Computed values

hexagonal Ca₃RhAl₃Si₂ (space group P-62m); DFT-r2SCAN; convex hull distance ΔE_hull: 91 meV/atom; atomization energy per atom: 4.13 eV/atom; electronic DOS g(EF): 0.68 per eV per atom; γ_bare: 14.40 mJ/(mol K²); D_calc: 3.35 g/cm^3
GdZn3 (space group Cmcm); DFT-r2SCAN; convex hull distance ΔE_hull: 0.0 meV/atom; atomization energy per atom: 2.48 eV/atom; electronic DOS g(EF): 0.51 per eV per atom; γ_bare: 4.84 mJ/(mol K²); D_calc: 8.01 g/cm^3
monoclinic La₅YN₅ (space group C2/m); DFT-r2SCAN; convex hull distance ΔE_hull: 62 meV/atom; atomization energy per atom: 5.76 eV/atom; electronic DOS g(EF): 0.32 per eV per atom; γ_bare: 8.5 mJ/(mol K²); D_calc: 6.66 g/cm^3
monoclinic V₃CrC (space group C2/m); DFT-r2SCAN; convex hull distance ΔE_hull: 82 meV/atom; atomization energy per atom: 5.28 eV/atom; electronic DOS g(EF): 0.35 per eV per atom; γ_bare: 4.10 mJ/(mol K²); D_calc: 6.21 g/cm^3
tetragonal SrRh₂SiP (space group I4mm); DFT-r2SCAN; convex hull distance ΔE_hull: 30 meV/atom; atomization energy per atom: 5.16 eV/atom; electronic DOS g(EF): 0.49 per eV per atom; γ_bare: 5.80 mJ/(mol K²); D_calc: 6.68 g/cm^3
Y3InTe (space group P21/m); r²SCAN+rVV10; convex hull distance ΔE_hull: 93 meV/atom; atomization energy per atom: 4.49 eV/atom; electronic DOS g(EF): 0.55 per eV per atom; γ_bare: 6.45 mJ/(mol K²); D_calc: 5.75 g/cm^3; ΔHf (incl. SOC): -0.854 eV/atom
LaCu2Si (space group P63/mmc); DFT-r2SCAN; convex hull distance ΔE_hull: 83 meV/atom; atomization energy per atom: 4.52 eV/atom; electronic DOS g(EF): 0.38 per eV per atom; γ_bare: 3.60 mJ/(mol K²); D_calc: 6.56 g/cm^3
cubic Sr₂LaPtO₆ (space group Fm-3m); DFT-r2SCAN; convex hull distance ΔE_hull: 118 meV/atom; atomization energy per atom: 5.34 eV/atom; electronic DOS g(EF): 0.40 per eV per atom; γ_bare: 9.4 mJ/(mol K²); D_calc: 6.58 g/cm^3; ΔHf (incl. SOC): -2.339 eV/atom
orthorhombic La₇Sn₃C₂ (space group Cmmm); DFT-r2SCAN; convex hull distance ΔE_hull: 48 meV/atom; atomization energy per atom: 5.01 eV/atom; electronic DOS g(EF): 0.56 per eV per atom; γ_bare: 15.7 mJ/(mol K²); D_calc: 6.45 g/cm^3; ΔHf (incl. SOC): -0.638 eV/atom
orthorhombic CeYTe₆ (space group Amm2); r²SCAN+rVV10; convex hull distance ΔE_hull: 4 meV/atom; atomization energy per atom: 4.09 eV/atom; electronic DOS g(EF): 0.32 per eV per atom; γ_bare: 6.16 mJ/(mol K²); D_calc: 6.73 g/cm^3; ΔHf (incl. SOC): -1.118 eV/atom
tetragonal MgMoIr₂ (space group P4/mmm); DFT-r2SCAN; convex hull distance ΔE_hull: 0.0 meV/atom; atomization energy per atom: 5.77 eV/atom; electronic DOS g(EF): 0.52 per eV per atom; γ_bare: 4.88 mJ/(mol K²); D_calc: 14.07 g/cm^3; ΔHf (incl. SOC): -0.361 eV/atom
Cu3AsO4 (space group P-43m); DFT-r2SCAN; convex hull distance ΔE_hull: 161 meV/atom; atomization energy per atom: 3.96 eV/atom; electronic DOS g(EF): 0.27 per eV per atom; γ_bare: 5.12 mJ/(mol K²); D_calc: 5.71 g/cm^3
Ag2Zn8Ga (space group C2/m); DFT-r2SCAN; convex hull distance ΔE_hull: 57 meV/atom; atomization energy per atom: 1.82 eV/atom; electronic DOS g(EF): 0.26 per eV per atom; γ_bare: 6.8 mJ/(mol K²); D_calc: 8.09 g/cm^3
rhombohedral Ca₂Pt₂Zn₁₅ (space group R-3m); DFT-r2SCAN; convex hull distance ΔE_hull: 41 meV/atom; atomization energy per atom: 2.31 eV/atom; electronic DOS g(EF): 0.24 per eV per atom; γ_bare: 10.5 mJ/(mol K²); D_calc: 8.03 g/cm^3; ΔHf (incl. SOC): -0.320 eV/atom
orthorhombic Ti₂Ga₃ (space group Fdd2); DFT-r2SCAN; convex hull distance ΔE_hull: 8 meV/atom; atomization energy per atom: 4.08 eV/atom; electronic DOS g(EF): 0.49 per eV per atom; γ_bare: 5.75 mJ/(mol K²); D_calc: 6.51 g/cm^3
hexagonal Y₃Au₂Cd₃ (space group P-62m); DFT-r2SCAN; convex hull distance ΔE_hull: 14 meV/atom; atomization energy per atom: 3.45 eV/atom; electronic DOS g(EF): 0.73 per eV per atom; γ_bare: 13.76 mJ/(mol K²); D_calc: 8.63 g/cm^3; ΔHf (incl. SOC): -0.664 eV/atom
tetragonal La₂CoIr₃P₄ (space group P-4m2); DFT-r2SCAN; convex hull distance ΔE_hull: 29 meV/atom; atomization energy per atom: 5.84 eV/atom; electronic DOS g(EF): 0.43 per eV per atom; γ_bare: 10.1 mJ/(mol K²); D_calc: 10.24 g/cm^3; ΔHf (incl. SOC): -1.081 eV/atom
orthorhombic Ta₃V₂Mo (space group Cmmm); DFT-r2SCAN; convex hull distance ΔE_hull: 72 meV/atom; atomization energy per atom: 6.55 eV/atom; electronic DOS g(EF): 0.84 per eV per atom; γ_bare: 11.94 mJ/(mol K²); D_calc: 12.59 g/cm^3; ΔHf (incl. SOC): -0.087 eV/atom
Ti5PdZn4 (space group Pmmm); DFT-r2SCAN; convex hull distance ΔE_hull: 16 meV/atom; atomization energy per atom: 3.66 eV/atom; electronic DOS g(EF): 0.57 per eV per atom; γ_bare: 13.4 mJ/(mol K²); D_calc: 6.56 g/cm^3
rhombohedral BaMg₂Zn₉ (space group R-3m); DFT-r2SCAN; convex hull distance ΔE_hull: 57 meV/atom; atomization energy per atom: 1.72 eV/atom; electronic DOS g(EF): 0.26 per eV per atom; γ_bare: 7.2 mJ/(mol K²); D_calc: 6.04 g/cm^3
hexagonal Ti₆Ga₂As (space group P-62m); DFT-r2SCAN; convex hull distance ΔE_hull: 7 meV/atom; atomization energy per atom: 4.69 eV/atom; electronic DOS g(EF): 0.76 per eV per atom; γ_bare: 16.11 mJ/(mol K²); D_calc: 5.67 g/cm^3
orthorhombic RbU₂Se₅ (space group Immm); r²SCAN+rVV10; convex hull distance ΔE_hull: 7 meV/atom; atomization energy per atom: 4.77 eV/atom; electronic DOS g(EF): 0.27 per eV per atom; γ_bare: 5.04 mJ/(mol K²); D_calc: 7.01 g/cm^3; ΔHf (incl. SOC): -1.487 eV/atom
tetragonal Rh₄PdIn₅ (space group P4/mmm); DFT-r2SCAN; convex hull distance ΔE_hull: 2 meV/atom; atomization energy per atom: 4.31 eV/atom; electronic DOS g(EF): 0.38 per eV per atom; γ_bare: 8.8 mJ/(mol K²); D_calc: 10.9 g/cm^3
trigonal Y₂PdPt₃Al₂ (space group P3m1); DFT-r2SCAN; convex hull distance ΔE_hull: 15 meV/atom; atomization energy per atom: 5.77 eV/atom; electronic DOS g(EF): 0.49 per eV per atom; γ_bare: 9.28 mJ/(mol K²); D_calc: 10.27 g/cm^3; ΔHf (incl. SOC): -1.180 eV/atom
tetragonal Ag₂MnAsSe₄ (space group I-4); r²SCAN+rVV10; convex hull distance ΔE_hull: 103 meV/atom; atomization energy per atom: 3.19 eV/atom; electronic DOS g(EF): 0.08 per eV per atom; γ_bare: 1.44 mJ/(mol K²); D_calc: 5.36 g/cm^3
La6CoNiAg2 (space group R-3); DFT-r2SCAN; convex hull distance ΔE_hull: 86 meV/atom; atomization energy per atom: 3.98 eV/atom; electronic DOS g(EF): 1.06 per eV per atom; γ_bare: 25.0 mJ/(mol K²); D_calc: 6.52 g/cm^3
trigonal PdAuSnSb (space group P3m1); DFT-r2SCAN; convex hull distance ΔE_hull: 11 meV/atom; atomization energy per atom: 3.61 eV/atom; electronic DOS g(EF): 0.37 per eV per atom; γ_bare: 3.52 mJ/(mol K²); D_calc: 10.38 g/cm^3; ΔHf (incl. SOC): -0.282 eV/atom
orthorhombic Ba₃Rh₃In (space group Cmcm); DFT-r2SCAN; convex hull distance ΔE_hull: 7 meV/atom; atomization energy per atom: 3.90 eV/atom; electronic DOS g(EF): 0.52 per eV per atom; γ_bare: 8.54 mJ/(mol K²); D_calc: 7.22 g/cm^3
rhombohedral Sr₃Pd₈Cu (space group R3m); DFT-r2SCAN; convex hull distance ΔE_hull: 83 meV/atom; atomization energy per atom: 3.96 eV/atom; electronic DOS g(EF): 0.51 per eV per atom; γ_bare: 14.5 mJ/(mol K²); D_calc: 8.44 g/cm^3
Zr2TiNi2Pd2As4 (space group Pm); DFT-r2SCAN; convex hull distance ΔE_hull: 31 meV/atom; atomization energy per atom: 4.94 eV/atom; electronic DOS g(EF): 0.17 per eV per atom; γ_bare: 4.3 mJ/(mol K²); D_calc: 7.76 g/cm^3
YPtIn2 (space group Cmcm); DFT-r2SCAN; convex hull distance ΔE_hull: 0.0 meV/atom; atomization energy per atom: 4.54 eV/atom; electronic DOS g(EF): 0.36 per eV per atom; γ_bare: 3.44 mJ/(mol K²); D_calc: 9.70 g/cm^3; ΔHf (incl. SOC): -0.881 eV/atom
La3AuN (space group Ima2); r²SCAN+rVV10; convex hull distance ΔE_hull: 20 meV/atom; atomization energy per atom: 5.28 eV/atom; electronic DOS g(EF): 0.65 per eV per atom; γ_bare: 7.65 mJ/(mol K²); D_calc: 8.21 g/cm^3; ΔHf (incl. SOC): -1.039 eV/atom